Simulation summary

chalcopyrite AlAgTe$_{2}$ was studied in r²SCAN, where its cell volume V (Z = 4) equals 491.6 Å³.
GaCu$_{5}$Se$_{6}$ (#42) was studied in r²SCAN, where its cell volume V (96 atoms) equals 1985 Å³.
L11 PtCo was studied in PET-OMat-S (machine-learned potential), where its cell volume V (hexagonal axes) equals 81.47 Å³ and its number of atoms in the cell equals 6.
Within PET-OMAD-S+D3(BJ) (machine-learned potential), ZnSiP$_{2}$ (#8) is found to have a cell volume V of 291.8 Å³ and a number of atoms in the cell of 16.
AuSr$_{2}$O$_{3}$ (#71) was studied in r²SCAN, where its cell volume V equals 192.0 Å³ and its number of formula units Z equals 2.